Calculated properties

With DFT-r2SCAN, we obtain for FeCo7 [Cmmm] an absorption of a small sphere in water (400 to 700 nm) of 15 μm²/μm³ and an absorption of a small sphere in water (700 to 1350 nm) of 4.3 μm²/μm³.
With WC, we obtain for Cu2BeI4(101) surface [I-42m, #121] (5.3 Å thick film) a surface electron affinity of 2.7 eV.
Calculations on Li2Si2O5 [Ccc2, #37] with DFT-r2SCAN yield a vibrational free energy (50 K) of 96 meV/atom, a vibrational free energy (100 K) of 95 meV/atom, a vibrational free energy (200 K) of 90 meV/atom, a vibrational free energy (298 K) of 79 meV/atom, a vibrational free energy (600 K) of 15 meV/atom and a vibrational free energy (1000 K) of -120 meV/atom.
Calculations on NiYSb [F-43m, #216] with DFT-HSE06 yield a computed band gap of 0.4 eV.
Calculations on ZnRbAs [P-6m2, #187] with DFT (LDA) yield a lowest optical phonon at the zone centre (negative if imaginary) of 84.58 cm⁻¹.
With DFT-HSE06, we obtain for Zn5Hg2S5Se2 [R3m, #160] (+1.6% isotropic strain within the (0001) plane) a lattice constant a of 4.047 Å, a lattice constant c of 68.03 Å, a density of 5.401 g/cm³, a mean distance to the nearest neighbour of 2.402 Å, a shortest distance from S to its first shell of neighbours of 2.340 Å and a longest distance from S to its first shell of neighbours of 2.546 Å.
With DFT-r2SCAN, we obtain for BeMnTe2 [Cm, #8] (remark: not the ground state) a transverse speed of sound in a polycrystal of 2.126 km/s and an elastic Debye temperature of 235.7 K.
Calculations on Ga2Co3Y [P6/mmm, #191] with DFT-r2SCAN yield a shear modulus of 58.4 GPa, a Young's modulus of 153 GPa, a Poisson ratio of 0.31, a density of 7.57 g/cm³, a hydrostatic bulk modulus of 131 GPa and a universal anisotropy index of 0.06.
With r2SCAN+rVV10, we obtain for CAs2O5 [P1, #1] a shear modulus of 18.6 GPa, a Young's modulus of 46.3 GPa, a Poisson ratio of 0.24, a density of 3.60 g/cm³, a hydrostatic bulk modulus of 22.2 GPa and a universal anisotropy index of 4.2.
Calculations on HgAg2GeSe2S2(230) surface [Pmn21, #31] with DFT-r2SCAN (remark: perhaps lowered by a distortion) yield a surface energy of 0.2 J/m².
Calculations on LaSc2Cu [P4mm] (on the lattice of LaY2Cu) with DFT (LDA) yield a lowest optical phonon at the zone centre (negative if imaginary) of 59.87 cm⁻¹.
Calculations on SnPd15Sc4 [P4/mmm, #123] with DFT-r2SCAN yield a states at the Fermi level per eV per atom of its element (Sc 3d) of 0.31, a states at the Fermi level per eV per atom of its element (Pd 4d) of 0.40, a states at the Fermi level per eV per atom of its element (Sn 5s) of 0.023 and a states at the Fermi level per eV per atom of its element (Sn 5p) of 0.23.